Calculated properties

crystal & symmetry & method & theoretical band gap [eV] \\
\hline
Rh5InAl4 & P4/mmm & HSE12s & 0.00 \\
In2SnPb & F222, No. 22 & PBEsol+D3(BJ) & 0.00 \\